First-principles data

At the rMS-RPBEl level, the Pt-Mg-In compound Pt3Mg2In (P4/mmm, no. 123) (remark: doubtful: it includes the strain energy of another functional's geometry) shows a formation energy of -0.68 eV/atom. According to rVV10, Tl2PdCl3Br (Amm2, no. 38) has a formation energy of -0.93 eV/atom. According to r2SCAN, YSc2Cu4Ge2Si2 (Immm, no. 71) has a formation energy of -0.67 eV/atom. According to MS2, the aluminum silicide Al5Si (Cmmm, no. 65) (remark: doubtful: it includes the strain energy of another functional's geometry) has a formation energy of 0.11 eV/atom. According to r2SCAN, Tl3V5O14 (P31m) has a formation energy of -2.24 eV/atom. At the r2SCAN+U level, Fe3(HPO4)4·4H2O (P21/c) shows a formation energy of -1.73 eV/atom. At the r2SCAN level, the strontium erbium sulfide SrEr2S4 (Pnma, no. 62) shows a formation energy of -2.47 eV/atom. According to r2SCAN+rVV10, the thallium indium neptunium chloride TlInNpCl6 (P42nm, no. 102) has a formation energy of -1.70 eV/atom.